Within PET-OMat-S (machine-learned potential), MgCu2-type ZrZn2 is found to have a unit cell volume of 406.9 Å³ and a number of formula units Z of 8.

Within revPBE, MgSnSSe (No. 160) is found to have a unit cell volume (hexagonal axes) of 283.8 Å³ and a number of atoms in the cell of 12.

Ra8Bi10O27 (No. 148) was studied in r2SCAN meta-GGA, where its unit cell volume (hexagonal axes, Z = 3) equals 2311 Å³ and its volume per atom equals 17.12 Å³.

Within DFT-LDA, merenskyite (PdTe2) is found to have a unit-cell volume of 70.49 Å³ and a number of formula units Z of 1.

SnGeIn4Te8 (No. 12) was studied in rVV10, where its unit cell volume (28 atoms) equals 901.6 Å³ and its volume per atom equals 32.20 Å³.

L21 MnPd2In was studied in r2SCAN meta-GGA, where its cell volume V equals 259.1 Å³ and its number of formula units Z equals 4.

Hf3NiC (Cmcm) was studied in r2SCAN meta-GGA, where its unit-cell volume equals 320.4 Å³ and its number of formula units Z equals 4.

Within PET-OMat-S (machine-learned potential), Fe3CoPdNi7 (No. 25) is found to have a conventional cell volume of 136.9 Å³, a number of atoms in the cell of 12 and a volume per atom of 11.41 Å³.

Within r2SCAN+D3(BJ)-ATM, Ca2YO3 (No. 164) is found to have a conventional cell volume (Z = 1) of 81.58 Å³.

Rh2PdSi2 (No. 127) was studied in r2SCAN meta-GGA, where its unit cell volume equals 133.5 Å³, its number of formula units Z equals 2 and its volume per atom equals 13.35 Å³.

Within PBEsol+D3, NaLiSO (No. 156) is found to have a unit-cell volume of 126.9 Å³ and a number of formula units Z of 2.

Within SevenNet-0 (machine-learned potential), SrFe2ZrO6 (No. 123) is found to have a cell volume V (10 atoms) of 116.4 Å³.

Within PET-OMat-S (machine-learned potential), VPd2Ge (No. 139) (remark: not the ground state) is found to have a volume of the unit cell of 118.3 Å³, a number of atoms in the cell of 8 and a volume per atom of 14.79 Å³.

Within PET-MAD-S 1.6 (machine-learned potential), thortveitite-type Cd2As2O7 is found to have a unit cell volume (22 atoms) of 302.0 Å³.

Within SCAN+rVV10, LaTi2SnC (No. 123) is found to have a volume of the unit cell of 99.68 Å³ and a number of formula units Z of 1.

Sn3SeS2 (No. 12) was studied in r2SCAN+SOC, where its unit cell volume equals 304.2 Å³ and its number of atoms in the cell equals 12.

Sr2CdGe2OS6 (No. 113) was studied in MS2, where its unit cell volume equals 580.1 Å³ and its number of formula units Z equals 2.

Within r2SCAN+rVV10, HfAu3 (No. 59) is found to have a volume of the unit cell of 141.6 Å³ and a number of formula units Z of 2.

Within r2SCAN meta-GGA, AmZr7O16 (No. 1) is found to have a unit cell volume (24 atoms) of 290.6 Å³ and a volume per atom of 12.11 Å³.

Within r2SCAN+D3(BJ)-ATM, Sr3AlO4F (No. 140) is found to have a cell volume of 504.3 Å³ and a number of atoms in the cell of 36.

Within r2SCAN meta-GGA, Tl2PuO4 (No. 55) is found to have a unit cell volume (Z = 2) of 255.4 Å³ and a volume per atom of 18.24 Å³.

Within rVV10, C10H4P2S2 (No. 14) is found to have a volume of the unit cell of 427.1 Å³, a number of atoms in the cell of 36 and a volume per atom of 11.86 Å³.

Within r2SCAN meta-GGA, NaU2Hf4P7 (P-6m2) is found to have a unit cell volume of 281.7 Å³, a number of atoms in the cell of 14 and a volume per atom of 20.12 Å³.

CaZrPd2 (No. 123) was studied in HSE12, where its unit cell volume (4 atoms) equals 83.19 Å³.

MgNi2AuN (No. 123) was studied in HSE06 hybrid DFT, where its cell volume V equals 60.13 Å³, its number of atoms in the cell equals 5 and its volume per atom equals 12.03 Å³.

Ni3FeO4 (No. 69) was studied in r2SCAN+U, where its conventional cell volume equals 301.4 Å³, its number of formula units Z equals 4 and its volume per atom equals 9.420 Å³.

Within PET-OMAD-S (machine-learned potential), K (No. 229) is found to have a volume of the conventional unit cell (2 atoms) of 141.2 Å³ and a volume per atom of 70.58 Å³.

Within r2SCAN meta-GGA, HgMnO3 (Pm-3m) is found to have a conventional cell volume (Z = 1) of 53.17 Å³.

Within DFT (PBE), Sn3GeTe4 (No. 221) is found to have a unit cell volume of 252.3 Å³, a number of atoms in the cell of 8 and a volume per atom of 31.54 Å³.

ZnTiO3 (No. 36) was studied in rigid-ion Morse (force field) (remark: doubtful: it relaxed to a cell whose proportions differ from the given one's by over 8%), where its unit cell volume equals 205.9 Å³ and its number of atoms in the cell equals 20.

CaAg2O4 (No. 88) was studied in r2SCAN meta-GGA, where its unit cell volume (28 atoms) equals 354.5 Å³.

Cr2OSCl2 (No. 25) was studied in DFT-LDA, where its unit-cell volume equals 102.1 Å³ and its number of formula units Z equals 1.